DFT results

[DFT (PBEsol)] MgCdTe₂ [P3m1, #156]: unit-cell volume = 135.5 Å³, number of formula units Z = 1
[r2SCAN+U] Ag2MoO5 [I41/a]: conventional cell volume = 451.8 Å³, number of atoms in the cell = 32
[rigid-ion Morse (force field)] ZrO2 [P42/nmc] (remark: doubtful: this method may have relaxed the cell to another structure than the given one): conventional cell volume = 66.04 Å³, number of atoms in the cell = 6
[MACE-MPA-0 (machine-learned potential)] Nb₂ScKO₆ [P4/mmm, #123]: cell volume (Z = 1) = 130.1 Å³, volume per atom = 13.01 Å³
[DFT (PBEsol)] CdAg [R-3m]: unit cell volume (hexagonal axes) = 109.1 Å³, number of formula units Z = 3
[DFT (PBEsol)] Al₄Rh₃Mn [P4/mmm, #123]: cell volume V (Z = 1) = 103.4 Å³
[r2SCAN+rVV10] Ag2MgSiSe4 [Pc]: unit-cell volume (16 atoms) = 396.2 Å³
[DFT (r2SCAN)] Ca4AsS2Cl [I4/mmm]: conventional cell volume (Z = 2) = 389.8 Å³
[r2SCAN-L] AlPbPt₆ [P4/mmm, #123]: unit cell volume = 130.9 Å³, number of formula units Z = 1
[DFT (r2SCAN)] As2ZrO5 [Cmc21]: unit cell volume = 482.6 Å³, number of atoms in the cell = 32
[DFT (PBE)] Co4GePb [P-6m2]: unit cell volume = 80.54 Å³, number of atoms in the cell = 6, volume per atom = 13.42 Å³
[r2SCAN+rVV10] Ru₄La₁₀I₅ [Pm, #6]: unit cell volume (Z = 1) = 645.8 Å³, volume per atom = 33.99 Å³
[DFT (PBEsol)] PtRh₂LaB [P4/mmm, #123]: volume of the conventional unit cell (Z = 1) = 77.46 Å³, volume per atom = 15.49 Å³
[DFT (PBE)] Zr4Co7Ge6 [Im-3m]: unit-cell volume (Z = 2) = 489.7 Å³
[DFT (r2SCAN)] Hf₃Mg₂ [P3̄m1, #164]: unit cell volume (Z = 1) = 112.7 Å³, volume per atom = 22.54 Å³
[DFT (PBEsol)] BiIn₃Cu₂ [Fmm2, #42]: cell volume (24 atoms) = 487.1 Å³